DFT results

| crystal | symmetry | theory | result |
|---|---|---|---|
| C9H16B10N2 | P-1 | r²SCAN+rVV10 | electron mass (at 13° from c) 1.7 m_e; electron mass (at 25° from [11−1]) 4.6 m_e; electron mass (at 7° from [1−10]) 9.4 m_e |
| Tl3PdF6 | I4/m | DFT (r2SCAN) | electron mass (in the ab plane) 3.2 m_e; electron mass (along c) 25 m_e |
| Ba2BiGaO6 | R-3m | DFT (r2SCAN) | electron mass (in the ab plane) 0.25 m_e; electron mass (along c) 0.36 m_e |
| Sr3Co2O5Cl2 | Imm2 | r²SCAN+U | electron mass (along c) 2.0 m_e; electron mass (along a) 7.3 m_e |
| Cu2FeOCl2 | Cmc2_1 | r²SCAN+U | electron mass (along c) 0.42 m_e; electron mass (along a) 0.54 m_e; electron mass (along b) 0.70 m_e |
| C20H15NO3 | P-1 | r²SCAN+rVV10 | electron mass (along a) 4.7 m_e |
| C8H4O4Sn | C2 | r²SCAN+rVV10 | electron mass (along b) 1.2 m_e; electron mass (at 4° from a) 7.5 m_e; electron mass (at 4° from the normal to the ab plane) 24 m_e |
| Ba3Fe2Ge4O14 | C2 | r²SCAN+U | electron mass (along c) 16 m_e; electron mass (along b) 47 m_e |